- B3Cd4O10Y (space group Cm): SCAN volume of the conventional unit cell 425.9 Å³, number of atoms in the cell 36
- Sc2TeY (space group Pnma): r²SCAN volume of the conventional unit cell (16 atoms) 430.2 Å³, volume per atom 26.89 Å³
- Ge2TiZr (space group Amm2): PET-MAD-S 1.6 (machine-learned potential) cell volume V 140.2 Å³, number of formula units Z 2
- silver(I,III) oxide (AgO) (space group P21/c): PBEsol cell volume V (8 atoms) 106.2 Å³, volume per atom 13.27 Å³
- Co7Ni3 (space group C2/m): PBEsol conventional cell volume 207.3 Å³, number of atoms in the cell 20
- Al7Ga (space group Fm-3m): r²SCAN volume of the unit cell (32 atoms) 511.7 Å³
- BiClO2Sr (space group Cmcm): r²SCAN unit cell volume 401.0 Å³, number of formula units Z 4
- F8NaRbY2 (space group Pmmm): r²SCAN cell volume V 178.6 Å³, number of formula units Z 1